Mn2GaC MAX phase (space group P63/mmc, #194)
functional: r2SCAN
density: 7.05 g/cc
formation energy with respect to competing phases: -15 meV per atom
cohesive energy (E_coh): 4.40 eV atom⁻¹
DOS at the Fermi level: 0.39 per eV per atom
measured: density 6.96 g/cm³ (theoretical density from lattice parameters)

V5Si(1 0 0) surface (space group Cmmm, #65)
functional: r2SCAN
E_vac − EF: 4.75 eV

LiBeBi (space group P63mc, #186)
functional: HSE06
calculated smallest direct gap: 1.30 eV

L12 VCo3, ε_biax = +2.4% in the (001) plane, all other strains zero
functional: MEAM (force field)
total energy per atom referenced to zero strain: 15.49 meV per atom
⟨σ∥⟩ (tension positive): 8.760 GPa

ScRhGaAl4 (space group P4/mmm)
functional: r2SCAN
reflectance at 450 nm: 50 %
reflectance at 550 nm: 52 %
reflectance at 633 nm: 53 %
reflectance at 650 nm: 53 %

Ca2Cu(Te2O4F2)(TeO3)2 (space group P-1, #2)
functional: r2SCAN+U
mean atoms-in-molecules (AIM) charge on Ca: 1.65 e
mean atoms-in-molecules (AIM) charge on Cu: 1.22 e
mean atoms-in-molecules (AIM) charge on Te: 2.37 e
mean atoms-in-molecules (AIM) charge on O: -1.25 e
mean atoms-in-molecules (AIM) charge on F: -0.77 e

Ag12GaAl6 (space group R-3, #148)
functional: r2SCAN
reflectance at 450 nm: 68 %
reflectance at 550 nm: 72 %
reflectance at 633 nm: 74 %
reflectance at 650 nm: 75 %

C14H15NO (space group Pc)
functional: r2SCAN+rVV10
density-of-states mass of conduction electrons: 2.8 mₑ
effective density of states in the conduction band at 300 K: 1.2e+20 cm⁻³
ΔE to next CB: 0.04 eV
hole effective mass: 6.5 mₑ
mdh*: 4.8 mₑ
hole effective density of states (Nv) at 300 K: 2.6e+20 cm⁻³

Ti2Au2C(10-11) surface (space group R-3m, #166), 7.9 Å thick film
functional: HISS
E_vac − EF: 3.75 eV

Pd5CuZn3 (space group P-31m, #162)
functional: r2SCAN
density: 10.53 g/cc
formation energy with respect to competing phases: 9 meV per atom
cohesive energy (E_coh): 3.67 eV atom⁻¹
DOS at the Fermi level: 0.21 per eV per atom

Hf6Ge7Se7 (space group Amm2, #38)
functional: r2SCAN+rVV10
density: 9.18 g/cc
formation energy with respect to competing phases: 85 meV per atom
cohesive energy (E_coh): 5.33 eV atom⁻¹
DOS at the Fermi level: 0.12 per eV per atom

Ba2(CN2)F2 (space group Cmce, #64)
functional: r2SCAN
modulus of elasticity in shear: 23 GPa
E: 61 GPa